Simulation summary

Nb2TiSnS8 (space group P-1, no. 2); rVV10 (remark: doubtful: the cell and its end members may not have kept one structure); excess enthalpy over a mechanical mixture of C2/m NbSnS4 and C2/m NbTiS4 30.99 meV/atom